{"compound": "ScZrGe2As2", "space_group": "P4mm", "method": "HSE12s", "unit cell volume (6 atoms) [Å³]": 113.5}
{"compound": "Ga2Si2O7", "space_group": "P-1", "method": "r²SCAN", "unit cell volume (11 atoms) [Å³]": 120.9}
{"compound": "Fe3CoMnNi", "space_group": "P4mm", "method": "GGA-PBEsol", "unit cell volume (Z = 1) [Å³]": 65.26}
{"compound": "Si3CN4", "space_group": "Pm", "method": "PET-MAD-S 1.6 (machine-learned potential)", "unit cell volume [Å³]": 84.67, "number of formula units Z": 1}